r2SCAN gives C₃CsN₃NiS₃ in P2₁/c a net spin moment of 0.00 Bohr magnetons per atom.